Simulation summary

rhombohedral AlBe2KF8 (space group R-3m, no. 166) by r2SCAN meta-GGA -> zz component of the K electric-field-gradient tensor in its principal axis system 3.02 ×10²¹ V/m², asymmetry parameter of the electric field gradient at K 0.00, absolute value of eQV_zz/h at the potassium nucleus 4.41 MHz, highest NQR transition frequency for K 2.20 MHz, zz component of the Be electric-field-gradient tensor in its principal axis system -0.47 ×10²¹ V/m², asymmetry parameter of the electric field gradient at Be 0.00
a-Si42N53O5 (2.909 g/cc) by r²SCAN+rVV10 (remark: a learned potential made the glass) -> average Born dynamical charge of nitrogen -2.43 e, average Born dynamical charge of oxygen -2.02 e, average Born dynamical charge of silicon 3.29 e
monoclinic Ni2Y3Ge4 (space group C2/m, no. 12) by r2SCAN meta-GGA -> ε2^inter(3 eV) 15, ε2^inter(5 eV) 10
La2AuAs (space group Cmcm) by r²SCAN+rVV10 -> ε2^inter(0.5 eV) 41, ε2^inter(0.75 eV) 26, ε2^inter(1 eV) 15, ε2^inter(1.25 eV) 11, ε2^inter(1.5 eV) 10, ε2^inter(2 eV) 7.2
monoclinic LiPr2C2N4F3 (space group C2/c, no. 15) by HSE06 hybrid DFT -> high-frequency relative permittivity 3.51, refractive index 1.87, optical birefringence 0.391, electronic zero-frequency reflectivity R(0) 0.092, electronic part of the polarisability (αel) 16.1 Å³ per formula unit
monoclinic NbTi3Ge5Si3 (space group P2, no. 3) by r2SCAN meta-GGA -> density of states within about 0.4 eV of the Fermi energy 0.294 states/eV per atom
monoclinic VLi3Cl6 (space group C2, no. 5) by r²SCAN+U -> average net Bader charge per Li atom 0.91 e, average net Bader charge per V atom 1.79 e, average net Bader charge per Cl atom -0.76 e
Ti2Cu3Si (space group P63/mmc) by r2SCAN meta-GGA -> volume-normalised absorption cross-section of a small spherical particle in water over 400–700 nm 16 μm²/μm³, volume-normalised absorption cross-section of a small spherical particle in water over 700–1350 nm 5.5 μm²/μm³
LiCaUN3 (space group P21/m) by HSE06 hybrid DFT -> calculated band gap 2.69 eV
AgZn2BO4 (space group I-42m), at 300 K by r2SCAN meta-GGA -> intragrain lattice thermal conductivity along a for a grain size of 100 nm 4.9 W m⁻¹ K⁻¹, intragranular κ_lat along the b axis (grain size 100 nm) 4.9 W m⁻¹ K⁻¹, κL along c in a single 100 nm grain 3.3 W m⁻¹ K⁻¹
orthorhombic Bi3Ti2Sb (space group Fmm2, no. 42) by r2SCAN meta-GGA -> per-atom electron population of the occupied Ti(3d) states 3.0, Ti 3d-band center vs. EF (occupied states) -1.51 eV, per-atom electron population of the occupied Bi(6s) states 1.8, Bi 6s-band center vs. EF (occupied states) -11.21 eV, per-atom electron population of the occupied Bi(6p) states 3.3, Bi 6p-band center vs. EF (occupied states) -3.10 eV
orthorhombic FeNb5Ta2 (space group Pbam, no. 55) by r2SCAN meta-GGA -> nearest-neighbour bond length d(Ta–Fe) 2.72 angstrom, distance between nearest niobium atoms 2.79 angstrom
V3FeO6 (space group R3) by r2SCAN meta-GGA -> density of states within about 0.4 eV of the Fermi energy 0.597 states/eV per atom, degree of spin polarisation around EF 55.71 %, largest local spin magnetic moment μ_spin 3.618 μ_B, energy of mixing ΔE_mix (reference states: Fe2O3 and V2O3, both in space group R-3c) -41.18 meV per atom
monoclinic Mg48Si34O147H62 (space group Pm, no. 6) by B3LYP -> enthalpy of formation -2.47 eV per atom [lab value: formation enthalpy = -71364 kJ/mol (antigorite, 298.15 K)]
orthorhombic GaZr3C(001) (space group Cmcm, no. 63), top layer ZrGa, then Zr by r2SCAN meta-GGA -> WF 3.81 eV
monoclinic C10H6N2O4Se2 (space group P2_1/c, no. 14) by r²SCAN+rVV10 -> zz component of the N electric-field-gradient tensor in its principal axis system -7.84 ×10²¹ V/m², asymmetry parameter of the electric field gradient at N 0.12, absolute value of eQV_zz/h at the nitrogen nucleus 3.88 MHz, highest NQR transition frequency for N 3.02 MHz, zz component of the Se electric-field-gradient tensor in its principal axis system -52.9 ×10²¹ V/m², asymmetry parameter of the electric field gradient at Se 0.59